Simulation summary

Crystal, Symmetry, Functional, Result
MnScSi, P-62m, r²SCAN, volume of the unit cell 148.3 Å³; number of formula units Z 3
LiEuGaS3, Cmcm, r²SCAN, volume of the unit cell (24 atoms) 490.8 Å³